Calculated properties

Calculations on a-MgSiTiOx (Mg:Si:Ti = 55:38:7) with hybrid DFT (HSE06) (remark: a learned potential made the glass) yield a theoretical band gap (tail states included) of 4.799 eV. Calculations on amorphous Si59Y41 oxynitride with 23% N with hybrid DFT (HSE06) (remark: a learned potential made the glass) yield a theoretical band gap (tail states included) of 4.736 eV. Calculations on a-Si-Mg-Sc-O-N (cation ratio Si:Mg:Sc = 75:16:9, N/(N+O) = 0.21) with hybrid DFT (HSE06) (remark: a learned potential made the glass) yield a theoretical band gap (tail states included) of 4.451 eV.